First-principles data

RPBE against the same mixture relaxed again run on HfTa3Si2 (Fmm2), compare: mixture finished: energy above the competing-phase mixture (RPBE) = 33 meV/atom
RPBE against the same mixture relaxed again run on Hf2TiO6 (P42/mnm), compare: mixture finished: energy above the competing-phase mixture (RPBE) = 36 meV/atom